Simulation summary

crystal & symmetry & case & functional & remark & result \\
\hline
monoclinic Ti8PdSn2 & No. 12 & - & r2SCAN meta-GGA & - & DOS at EF with SOC 0.86 per eV per atom \\
IrBr3 & C2/m & - & r²SCAN+rVV10 & - & K/μ 1.90; compressional wave velocity 2.60 km s⁻¹; transverse acoustic velocity 1.45 km s⁻¹; vm 1.61 km s⁻¹; θ_Debye 162 K; κL,min 0.35 W m⁻¹ K⁻¹ \\
BiPdSbO6 & P-31c & at 300 K & r2SCAN meta-GGA & - & 50% quantile of the κL-weighted phonon frequency distribution 64 cm⁻¹; 90% quantile of the κL-weighted phonon frequency distribution 218 cm⁻¹ \\
orthorhombic ordered HfGa0.5Al0.5 & No. 38 & - & r2SCAN meta-GGA & - & lightness in the CIE L*a*b* color space 74; CIELAB a* 0.00; colour coordinate b* 3; CIELAB chroma 3 \\
monoclinic Zr5O2N & No. 15 & (310) face & r2SCAN meta-GGA & - & work function Φ 2.94 eV \\
a-O0.6La0.2Al0.2 & - & point defect C_O & HSE06 hybrid DFT & this method missed its lab check; a learned potential made the glass & site-to-site standard deviation of the vertical transition level (-2 → -1) relative to the valence band maximum 0.16 eV \\
Ca4RuSi & Cm & - & r2SCAN meta-GGA & - & volumetric mass density 2.62 g/cm³; atomization energy per atom 3.47 eV/atom \\
wurtzite-derived zinc antimony nitride & No. 36 & - & r2SCAN meta-GGA & - & orientationally averaged effective hole mass (harmonic average) 0.364 mₑ \\
Cl_i at the SiO2/Si(001) interface (abrupt interface model) & - & 1.69×10¹⁴ per cm² & HSE06 hybrid DFT & another sort of site lies lower; a nearly equal site gives another shift; includes band bending; this method puts another site lower; an idealized interface; this method failed its lab check & dopant-induced potential step at the SiO2/Si interface (positive when SiO2 bands rise relative to Si) 0.67 eV \\
Ti2InN MAX phase & - & at 300 K & r2SCAN meta-GGA & metallic, and in good metals electrons carry most of the heat; the lattice part leaves out scattering by electrons, so may be too high & electronic part of the thermal conductivity at 300 K derived from the electrical resistivity via the W–F law 22 W m⁻¹ K⁻¹; lattice thermal conductivity κL 19 W m⁻¹ K⁻¹; κ_lat without phonon-isotope scattering 19 W m⁻¹ K⁻¹; lattice thermal conductivity at a grain size of 100 nm 12 W m⁻¹ K⁻¹; lattice component of thermal diffusivity 7.9 mm²/s; CV/V 2.41 MJ/(m³ K); heat-capacity-weighted relative anharmonic linewidth (% of phonon frequency) 0.74 \\
tetragonal Cs2UTeI5 & No. 107 & - & r²SCAN+U & - & main component Vzz of the EFG tensor at Cs -1.55 ×10²¹ V/m²; asymmetry parameter η of the Cs EFG tensor 0.08; absolute value of the nuclear quadrupole coupling constant of cesium 0.129 MHz; highest Cs NQR frequency 0.028 MHz; main component Vzz of the EFG tensor at Te 4.14 ×10²¹ V/m²; asymmetry parameter η of the Te EFG tensor 0.00 \\
tetragonal BaTi2As2 & No. 139 & - & r2SCAN meta-GGA & - & main component Vzz of the EFG tensor at Ba -9.87 ×10²¹ V/m²; asymmetry parameter η of the Ba EFG tensor 0.01; absolute value of the nuclear quadrupole coupling constant of barium 56.3 MHz; highest Ba NQR frequency 28.2 MHz; main component Vzz of the EFG tensor at Ti 4.49 ×10²¹ V/m²; asymmetry parameter η of the Ti EFG tensor 0.03 \\